First-principles data

Q: What does DFT (r2SCAN) give for monoclinic Ag6 Sc1 Zr1 (C2/m, #12)?
A: The permittivity at 633 nm (ε1) is -1.9 and the permittivity at 633 nm (ε2) is 11.

Task: estimate the DFT (r2SCAN) result for Nb2CAs MAX phase.
Answer: permittivity at 633 nm (ε1) -1.6 and permittivity at 633 nm (ε2) 22

Q: What does DFT (r2SCAN) give for hexagonal Cu1 Mg3 Pt3 Zn2 (P-62m, #189)?
A: The permittivity at 633 nm (ε1) is -8.4 and the permittivity at 633 nm (ε2) is 14.

Task: estimate the DFT (r2SCAN) result for hexagonal Ba1 La2 Si6 (P6/mmm, #191).
Answer: permittivity at 633 nm (ε1) -9.1 and permittivity at 633 nm (ε2) 11

Q: What does DFT (r2SCAN) give for tetragonal Ge3 Pd4 Sr2 Y1 (P-4m2, #115)?
A: The permittivity at 633 nm (ε1) is -4.7 and the permittivity at 633 nm (ε2) is 12.

Task: estimate the DFT (r2SCAN) result for orthorhombic Ir2 Pd1 Zn8 (Immm, #71).
Answer: permittivity at 633 nm (ε1) -4.3 and permittivity at 633 nm (ε2) 18

Task: estimate the DFT (r2SCAN) result for Sr2Pt7AlAs3 (I-4m2).
Answer: permittivity at 633 nm (ε1) -0.40 and permittivity at 633 nm (ε2) 19

Task: estimate the DFT (r2SCAN) result for orthorhombic Pd5 Si3 Sr1 (Cmcm, #63).
Answer: permittivity at 633 nm (ε1) -6.0 and permittivity at 633 nm (ε2) 16

Q: What does DFT (r2SCAN) give for trigonal Nb1 Ta3 Zn8 (P3m1, #156)?
A: The permittivity at 633 nm (ε1) is -4.5 and the permittivity at 633 nm (ε2) is 20.

Task: estimate the DFT (r2SCAN) result for hexagonal Cu2 Sn1 Y1 (P63/mmc, #194).
Answer: permittivity at 633 nm (ε1) 8.2 and permittivity at 633 nm (ε2) 12

Q: What does DFT (r2SCAN) give for cubic Ag1 Ni1 Sc2 (Fm-3m, #225)?
A: The permittivity at 633 nm (ε1) is 2.1 and the permittivity at 633 nm (ε2) is 9.5.

Q: What does DFT (r2SCAN) give for hexagonal Bi2 Hf6 Ni1 (P-62m, #189)?
A: The permittivity at 633 nm (ε1) is 0.90 and the permittivity at 633 nm (ε2) is 19.

Q: What does DFT (r2SCAN) give for monoclinic Mo2 Nb4 Ta3 (C2/m, #12)?
A: The permittivity at 633 nm (ε1) is -1.9 and the permittivity at 633 nm (ε2) is 21.

Task: estimate the DFT (r2SCAN) result for monoclinic Au1 Ba2 Pt1 Zn1 (P21/m, #11).
Answer: permittivity at 633 nm (ε1) -2.2 and permittivity at 633 nm (ε2) 11

Q: What does DFT (r2SCAN) give for trigonal Hf1 Mg1 (P-3m1, #164)?
A: The permittivity at 633 nm (ε1) is -6.8 and the permittivity at 633 nm (ε2) is 26.

Task: estimate the DFT (r2SCAN) result for rhombohedral Ba1 Cu2 Pt1 (R3m, #160).
Answer: permittivity at 633 nm (ε1) -0.22 and permittivity at 633 nm (ε2) 11

Q: What does DFT (r2SCAN) give for ErPtAs (P63/mmc)?
A: The permittivity at 633 nm (ε1) is 2.5 and the permittivity at 633 nm (ε2) is 14.

Task: estimate the r2SCAN+rVV10 result for rhombohedral Pt3 Rh1 Se8 (R-3m, #166).
Answer: permittivity at 633 nm (ε1) 15 and permittivity at 633 nm (ε2) 13

Task: estimate the DFT (r2SCAN) result for monoclinic Ag1 Ba2 Rh1 (P21/m, #11).
Answer: permittivity at 633 nm (ε1) 2.1 and permittivity at 633 nm (ε2) 17

Task: estimate the DFT (r2SCAN) result for Y2Au2Sn3 (Cmcm).
Answer: permittivity at 633 nm (ε1) -9.9 and permittivity at 633 nm (ε2) 29

Q: What does DFT (r2SCAN) give for β-CoAl?
A: The permittivity at 633 nm (ε2) is 19.

Q: What does DFT (r2SCAN) give for MoSi2-type FeAl2 (I4/mmm, #139)?
A: The permittivity at 633 nm (ε1) is 24 and the permittivity at 633 nm (ε2) is 22.

Q: What does DFT (r2SCAN) give for Sr5Si7 (P-62m)?
A: The permittivity at 633 nm (ε1) is 8.9 and the permittivity at 633 nm (ε2) is 8.5.

Q: What does DFT (r2SCAN) give for orthorhombic Au8 Pd1 Sn2 (Immm, #71)?
A: The permittivity at 633 nm (ε1) is -13 and the permittivity at 633 nm (ε2) is 16.